r2SCAN meta-GGA gives B₂CNdNi₂ (No. 139) a states at the Fermi level per eV per atom of its element (Nd 5d) of 0.43, a states at the Fermi level per eV per atom of its element (Ni 3d) of 0.56, a states at the Fermi level per eV per atom of its element (B 2p) of 0.18 and a states at the Fermi level per eV per atom of its element (C 2p) of 0.064. r2SCAN meta-GGA predicts that CuNi₃S₈Sn₂ (No. 44) has a mean Bader basin volume (Cu) of 13.9 Å³, a mean Bader basin volume (Ni) of 11.3 Å³, a mean Bader basin volume (Sn) of 14.2 Å³ and a mean Bader basin volume (S) of 22.3 Å³. r2SCAN meta-GGA gives Ru₃Sc₃SiSn₂ (No. 189) a bulk modulus of 134 GPa. r2SCAN+rVV10 predicts that HgGeSb2 (I-42d) has an interband ε2 (3 eV) of 14 and an interband ε2 (5 eV) of 8.3. r2SCAN with HSE06 band edges predicts that a S-site vacancy (V_S) in FNdS (No. 129) (remark: further charges may be stable) has an emission width at 300 K (hole capture at charge +1) of 0.45 eV. r2SCAN meta-GGA predicts that Ca₂O₆RhSr (No. 14) has a Neel temperature of 16 K, a mean field temperature of 32 K, a Curie Weiss temperature of -49 K, a magnon bandwidth of 7.0 meV, a fastest magnon speed of 5.2 km/s and a slowest magnon speed of 0.85 km/s. r2SCAN meta-GGA predicts that amorphous Ti₀.₅₂Cu₀.₃Ir₀.₁₃Co₀.₀₅ alloy (remark: a learned potential made the glass; some cells are partly ordered) has a harmonic heat capacity (100 K) of 0.213 J/(g K), a harmonic heat capacity (150 K) of 0.273 J/(g K), a harmonic heat capacity (200 K) of 0.301 J/(g K), a harmonic heat capacity (250 K) of 0.316 J/(g K), a harmonic heat capacity (300 K) of 0.325 J/(g K) and a harmonic heat capacity (400 K) of 0.334 J/(g K). r2SCAN+rVV10 predicts that C₁₃H₁₉Cl₂NO (No. 2) has a formation energy of -0.22 eV/atom.